Simulation summary

Crystal  Space group  Method  Remark  Result
monoclinic cadmium metastannate  #11  r2SCAN  -  min. O–1NN distance 2.004 Å; longest O–neighbour distance in the first coordination sphere 2.270 Å
TiSiO4  I-4  PBEsol  doubtful  min. O–1NN distance 1.622 Å